Computed values

## Ba3Bi2WO9 [P-3c1, no. 165]
r²SCAN results
formation energy relative to the convex hull: 33 meV atom⁻¹
E_coh per atom: 5.34 eV atom⁻¹
ρ: 7.83 g/cm^3
ΔHf (incl. SOC): -2.330 eV atom⁻¹

## Gd2GeMoO8 [I-4, no. 82]
r²SCAN results
formation energy relative to the convex hull: 0.0 meV atom⁻¹
E_coh per atom: 6.21 eV atom⁻¹
ρ: 6.86 g/cm^3

## C13H12O5 [P21, no. 4]
r2SCAN+rVV10 results
formation energy relative to the convex hull: 239 meV atom⁻¹
E_coh per atom: 5.07 eV atom⁻¹
ρ: 1.52 g/cm^3

## CaBi2Al2O7 [R32, no. 155]
r²SCAN results
formation energy relative to the convex hull: 79 meV atom⁻¹
E_coh per atom: 5.22 eV atom⁻¹
ρ: 5.54 g/cm^3
ΔHf (incl. SOC): -2.344 eV atom⁻¹

## LaP5O14 [P1, no. 1]
r²SCAN results
formation energy relative to the convex hull: 7 meV atom⁻¹
E_coh per atom: 5.57 eV atom⁻¹
ρ: 3.09 g/cm^3

## Ba2Ti3Se8 [C2/m, no. 12]
r2SCAN+rVV10 results
formation energy relative to the convex hull: 106 meV atom⁻¹
E_coh per atom: 4.70 eV atom⁻¹
ρ: 4.79 g/cm^3

## AgScPuS4 [Imma, no. 74]
r²SCAN results
formation energy relative to the convex hull: 0.0 meV atom⁻¹
E_coh per atom: 4.74 eV atom⁻¹
ρ: 5.29 g/cm^3
ΔHf (incl. SOC): -1.616 eV atom⁻¹

## LiYHf2N4 [Cmcm, no. 63]
r²SCAN results
formation energy relative to the convex hull: 52 meV atom⁻¹
E_coh per atom: 6.47 eV atom⁻¹
ρ: 9.09 g/cm^3
ΔHf (incl. SOC): -1.771 eV atom⁻¹

## Rb3AuBr6 [Immm, no. 71]
r2SCAN+rVV10 results
formation energy relative to the convex hull: 23 meV atom⁻¹
E_coh per atom: 2.80 eV atom⁻¹
ρ: 4.46 g/cm^3
ΔHf (incl. SOC): -1.283 eV atom⁻¹

## InCr5Se8 [C2/m, no. 12]
r²SCAN results
formation energy relative to the convex hull: 16 meV atom⁻¹
E_coh per atom: 3.65 eV atom⁻¹
ρ: 5.51 g/cm^3

## RbAgTmCl5 [C2/c, no. 15]
r2SCAN+rVV10 results
remark: 4f levels left out
formation energy relative to the convex hull: 44 meV atom⁻¹
ρ: 3.86 g/cm^3

## ZnFeVO4 [C2/m, no. 12]
r2SCAN+U results
formation energy relative to the convex hull: 0.0 meV atom⁻¹
ρ: 5.25 g/cm^3

## Tl3Mn2Cl7 [I4/mmm, no. 139]
r2SCAN+U+rVV10 results
formation energy relative to the convex hull: 16 meV atom⁻¹
ρ: 5.08 g/cm^3
ΔHf (incl. SOC): -1.362 eV atom⁻¹

## MnIn2SnCl6 [R-3, no. 148]
r2SCAN+U+rVV10 results
formation energy relative to the convex hull: 65 meV atom⁻¹
ρ: 3.67 g/cm^3
ΔHf (incl. SOC): -1.166 eV atom⁻¹

## KPt2S3 [R-3m, no. 166]
r²SCAN results
formation energy relative to the convex hull: 0.0 meV atom⁻¹
E_coh per atom: 4.32 eV atom⁻¹
ρ: 6.27 g/cm^3
ΔHf (incl. SOC): -0.797 eV atom⁻¹
observed: KPt2S3 (phase not stated): density 6.44 g/cm³ (288 K)

## RhAsS [Pca21]
r²SCAN results
formation energy relative to the convex hull: 0.0 meV atom⁻¹
E_coh per atom: 4.50 eV atom⁻¹
ρ: 7.11 g/cm^3
observed: RhAsS (pyrite type, Pa-3): density 7.22 g/cm³ (298 K, X-ray density)

## FrAuO2 [Cmcm, no. 63]
r2SCAN+rVV10 results
formation energy relative to the convex hull: 0.0 meV atom⁻¹
ρ: 7.52 g/cm^3
ΔHf (incl. SOC): -0.893 eV atom⁻¹

## MgGeIrO6 [P-31c, no. 163]
r²SCAN results
formation energy relative to the convex hull: 70 meV atom⁻¹
E_coh per atom: 4.87 eV atom⁻¹
ρ: 6.70 g/cm^3
ΔHf (incl. SOC): -1.571 eV atom⁻¹

## KY(CO3)2 [C2/c, no. 15]
r²SCAN results
formation energy relative to the convex hull: 0.0 meV atom⁻¹
E_coh per atom: 6.05 eV atom⁻¹
ρ: 3.17 g/cm^3

## BaB2Se4 [Cccm, no. 66]
r2SCAN+rVV10 results
formation energy relative to the convex hull: 16 meV atom⁻¹
E_coh per atom: 4.51 eV atom⁻¹
ρ: 4.63 g/cm^3

## TlAlPo2 [I4/mcm]
r2SCAN+rVV10 results
formation energy relative to the convex hull: 0.0 meV atom⁻¹
E_coh per atom: 3.09 eV atom⁻¹
ρ: 8.21 g/cm^3
ΔHf (incl. SOC): -0.225 eV atom⁻¹

## CaGaF5 [C2/c]
r²SCAN results
formation energy relative to the convex hull: 0.0 meV atom⁻¹
E_coh per atom: 4.81 eV atom⁻¹
ρ: 3.48 g/cm^3

## SmTbEr2N4 [P2/m]
r²SCAN results
remark: 4f levels left out
formation energy relative to the convex hull: 16 meV atom⁻¹
ρ: 9.84 g/cm^3

## CaH4P2O8 [P-1, no. 2]
r²SCAN results
formation energy relative to the convex hull: 63 meV atom⁻¹
E_coh per atom: 4.74 eV atom⁻¹
ρ: 2.39 g/cm^3
observed: density 2.546 g/cm³ (anhydrous)